{"compound": "rhombohedral Te2Se", "space_group": "R3m", "method": "HSE06", "electronic dielectric constant": 22.3, "refractive index n": 4.72, "double refraction": 1.728, "electronic zero-frequency reflectivity R(0)": 0.423, "electronic polarizability volume [Å³ per formula unit]": 19.4}
{"compound": "double perovskite Cs2NaYCl6", "method": "HSE06", "electronic dielectric constant": 2.66, "refractive index n": 1.63, "double refraction": 0.000, "electronic zero-frequency reflectivity R(0)": 0.057, "electronic polarizability volume [Å³ per formula unit]": 25.6}